hexagonal AcPO₄ (P6₂22) | DFT-r2SCAN | conventional cell volume (Z = 3) 316.3 Å³
Li2MgI4 (Cmmm) | DFT (LDA) | conventional cell volume (Z = 2) 397.7 Å³